Simulation summary

crystal; space group; method; volume of the unit cell (12 atoms) [Å³]
Ag4 Al7 Zn1; P-3m1; r²SCAN; 195.0